DFT results

Task: estimate the r²SCAN result for GaLa2Sn2 in C2/m, no. 12.
Answer: bulk modulus K 57 GPa

Task: estimate the r²SCAN result for GeInSrZn2 in I4mm, no. 107.
Answer: bulk modulus K 56 GPa